Simulation summary

Calculations on 2H-TaLiS2 with DFT (r2SCAN) yield a net moment of 0.00 μB per formula unit.
Calculations on FeMoO4Cl in P4/nmm with rev-vdW-DF2 (remark: not the ground state) yield a net moment of 5.00 μB per formula unit.
With r2SCAN+rVV10, we obtain for AlCs2OHF5 in P2_1/c, monoclinic a net moment of 0.00 μB per formula unit.
With DFT (r2SCAN), we obtain for Mg3La5 in Cmmm, orthorhombic a net moment of 1.51 μB per formula unit.